Calculated properties

AuGa$_{4}$Ni (space group P4/mmm); DFT (r2SCAN); ħω_p 7.03 eV; r.m.s. Fermi speed 9.80 ×10⁵ m/s; ρ$_{0λ}$ product 10.3 ×10⁻¹⁶ Ω m²; ħω_p,min 5.96 eV; plasma frequency along the direction where it is highest 7.50 eV; ρλ product along the best axis 9.20 ×10⁻¹⁶ Ω m²
MoSSe (space group P$\bar{3}$m1), S-site vacancy, at the allowed chemical potentials that minimize its formation energy; r2SCAN+rVV10 with HSE06 band edges; defect formation energy at the valence band maximum (q = 0) 1.87 eV; defect formation energy at the valence band maximum (q = -1) 2.82 eV